Crystal  Space group  Functional  Result
Mg<sub>2</sub>SnGeSe<sub>6</sub>  R3  SevenNet-l3i5 (machine-learned potential)  unit cell volume (hexagonal axes) 730.9 Å³; number of formula units Z 3
K<sub>2</sub>VNbO<sub>6</sub>  Fm-3m  SevenNet-0 (machine-learned potential)  unit cell volume 494.8 Å³; number of atoms in the cell 40
LaPtGe<sub>3</sub>  I4mm  DFT-r2SCAN  unit cell volume 203.1 Å³; number of atoms in the cell 10
Y<sub>3</sub>RuZn<sub>2</sub>  P4/mmm  DFT-r2SCAN  volume of the conventional unit cell 129.7 Å³; number of formula units Z 1
LuBiO<sub>3</sub>  R3c  r2SCANh  unit cell volume (hexagonal axes, Z = 6) 460.5 Å³
Sn<sub>3</sub>Bi  I-42d  SevenNet-0 (machine-learned potential)  unit cell volume (Z = 4) 483.7 Å³
Fe<sub>2</sub>SnBr<sub>8</sub>  C2/m  r2SCAN+U+rVV10  cell volume (22 atoms) 723.1 Å³
InGaPSb  R3m  DFT-PBE  conventional cell volume (hexagonal axes) 337.5 Å³; number of formula units Z 3
RhSiP  Pmn2<sub>1</sub>  DFT-r2SCAN  unit-cell volume (6 atoms) 89.82 Å³
MgAu2O4  C2221  DFT-r2SCAN  cell volume V 348.3 Å³; number of formula units Z 4
Li<sub>2</sub>LaCeO<sub>2</sub>Se<sub>2</sub>  P4mm  DFT-r2SCAN  volume of the unit cell 150.2 Å³; number of formula units Z 1; volume per atom 18.77 Å³
AmSbO4  P21/c  DFT-r2SCAN  unit cell volume (24 atoms) 316.8 Å³; volume per atom 13.20 Å³
CaLa<sub>2</sub>Se<sub>4</sub>  Fd-3m  DFT-r2SCAN  unit cell volume 1932 Å³; number of atoms in the cell 56; volume per atom 34.49 Å³
ZnCoAl<sub>4</sub>O<sub>8</sub>  F-43m  DFT-PBEsol  conventional cell volume (56 atoms) 529.3 Å³; volume per atom 9.452 Å³
Ba<sub>3</sub>Pd<sub>7</sub>Au<sub>2</sub>  R-3m  DFT-r2SCAN  unit cell volume (hexagonal axes) 754.9 Å³; number of formula units Z 3
In4Se5S  Cm  r2SCAN+D3(BJ)-ATM  conventional cell volume (20 atoms) 513.8 Å³
Al<sub>7</sub>As<sub>3</sub>Sb<sub>4</sub>  R3m  DFT-PBEsol  unit-cell volume (hexagonal axes, Z = 3) 1108 Å³
MoO<sub>3</sub>  I23  r2SCAN+rVV10  unit cell volume 413.8 Å³; number of formula units Z 8
In2Ga7  P-31m  DFT-r2SCAN  cell volume (Z = 1) 182.5 Å³
CsRbPdGe<sub>2</sub>  P-1  r2SCAN+rVV10  volume of the conventional unit cell 311.8 Å³; number of formula units Z 2
Ti<sub>4</sub>Sb<sub>3</sub>  I-43d  DFT-PBE  volume of the conventional unit cell (28 atoms) 554.4 Å³
Ca2NbN3  C2/c  DFT-r2SCAN  unit cell volume (24 atoms) 328.3 Å³
γ-Ag<sub>2</sub>WO<sub>4</sub>  Fd-3m  r2SCAN+rVV10  unit cell volume 800.8 Å³; number of formula units Z 8
MoRu<sub>5</sub>  P-62m  r2SCAN+rVV10  cell volume V (6 atoms) 82.27 Å³
CuCd<sub>2</sub>AlTe<sub>4</sub>  I-42m  AM05  cell volume (Z = 2) 489.4 Å³; volume per atom 30.59 Å³
ordered MgSe<sub>0.25</sub>S<sub>0.25</sub>Te<sub>0.5</sub>  P1  DFT-r2SCAN  unit cell volume 458.8 Å³; number of atoms in the cell 16
Sm(OH)S·H<sub>2</sub>O  Cm  vdW-DF-cx  unit-cell volume 174.3 Å³; number of atoms in the cell 14
CdMg4Se3Te2  Cm  DFT-PBEsol  cell volume V (20 atoms) 580.9 Å³
Cu<sub>3</sub>CoRh<sub>2</sub>O<sub>6</sub>  P-3m1  r2SCAN+U  unit cell volume (12 atoms) 133.1 Å³
Y<sub>2</sub>ZnS<sub>4</sub> thiospinel  -  DFT-PBEsol  volume of the unit cell (Z = 8) 1282 Å³; volume per atom 22.89 Å³
KV4O10  Cmcm  r2SCAN0  cell volume 780.6 Å³; number of formula units Z 4
PdTa<sub>2</sub>N<sub>3</sub>Br<sub>3</sub>  Cm  PBE+D3(BJ)  conventional cell volume (18 atoms) 329.3 Å³